Simulation summary

With BEEF-vdW, we obtain for Heusler HfPd$_2$Sn a wavenumber of the lowest-lying optical phonon at the Brillouin zone centre (negative if imaginary) of 94.41 cm^-1.
Calculations on Ge$_3$Sn$_8$C in #156 (+3% biaxial strain in (0001), no Poisson relaxation) with DFT (PBEsol) yield a DOS near E$_F$ (about ±0.4 eV) of 0.198 states/eV per atom, a strain energy of 16.28 meV per atom and an average in-plane stress (σ$_{xx}$ + σ$_{yy}$)/2 (tensile > 0) of 2.971 GPa.
With r2SCAN meta-GGA, we obtain for NbFeNi$_2$ in #139 an ε″ (interband, 3 eV) of 24 and an ε″ (interband, 5 eV) of 9.4.
Calculations on Be$_3$SiO$_5$ in #2 with HSE06 hybrid DFT yield a calculated minimum direct energy gap of 6.60 eV.
With HSE12s, we obtain for Ta$_3$B$_2$ in #127 a DOS near E$_F$ (about ±0.4 eV) of 0.227 states/eV per atom.
With r2SCAN meta-GGA, we obtain for BaTe$_2$O$_6$ in #63 a mean linear CTE at room temperature of 13.5 10⁻⁶/K, an α$_L$ (full QHA, 300 K) of 15.0 10⁻⁶/K, a mean Gruneisen coefficient γ(300 K) of 1.40, a thermal pressure slope α$_V$·K$_T$ at room temperature of 3.0 MPa/K, a relative volume increase due to zero-point motion of 0.72 % of volume and a mean atomic volume V$_{at}$ (T = 300 K) of 14.97 A^3/atom.
With r2SCAN meta-GGA, we obtain for Ca$_4$Cu$_2$Au$_5$ in #10 a hyperbolic bandwidth of 0.00 eV and a mean imaginary dielectric constant ε₂ due to interband transitions at wavelengths of 800 to 2500 nm of 25.
With r2SCAN meta-GGA, we obtain for half-Heusler YbPtSb an average volume of ytterbium atoms by Bader partitioning of 15.6 Å^3, an average volume of platinum atoms by Bader partitioning of 26.3 Å^3 and an average volume of antimony atoms by Bader partitioning of 28.9 Å^3.